DFT results

With SevenNet-l3i5 (machine-learned potential), we obtain for BaAgF6 (barium silver fluoride) [C2/m] (remark: doubtful) a cell volume of 247.5 Å³ and a number of atoms in the cell of 16.
Calculations on CsAu3Se2 (cesium gold selenide) [P-3m1] with HSEsol yield a unit cell volume of 184.1 Å³ and a number of formula units Z of 1.
With rVV10, we obtain for Al1 Ga1 In2 S1 Se1 Te2 [Cm] a unit cell volume of 501.1 Å³ and a number of atoms in the cell of 16.
Calculations on ordered W0.75Mo0.25S2 [P-6m2] with r2SCAN+rVV10 yield a conventional cell volume (12 atoms) of 217.3 Å³ and a volume per atom of 18.11 Å³.
Calculations on CoVO3 (cobalt vanadium oxide) [Cc] with r2SCAN+U yield a conventional cell volume (20 atoms) of 198.8 Å³.
With SevenNet-0+D3(BJ) (machine-learned potential), we obtain for Cu1 O5 Se2 [C2/c] (remark: not the ground state) a cell volume V (Z = 4) of 431.8 Å³.
With r2SCAN+rVV10, we obtain for CdCuO2 (cadmium copper oxide) [I-42d] a unit cell volume of 214.9 Å³ and a number of atoms in the cell of 16.
Calculations on Ge1 O9 Si3 Sn1 [C2] with HISS yield a unit cell volume (Z = 2) of 323.7 Å³ and a volume per atom of 11.56 Å³.
With r²SCAN, we obtain for MgRuO4 [I41/a] a volume of the unit cell (Z = 4) of 254.0 Å³.
With r2SCAN+rVV10, we obtain for Ge1 Tb5 Te4 [I4/m] a cell volume of 569.6 Å³ and a number of formula units Z of 2.
Calculations on As2 Sc1 Si2 Zr1 [P4mm] with HSE06 yield a volume of the conventional unit cell of 108.3 Å³ and a number of atoms in the cell of 6.
With r2SCAN+rVV10, we obtain for K3La3SnS8 [R-3m] a unit cell volume (hexagonal axes, 45 atoms) of 1328 Å³.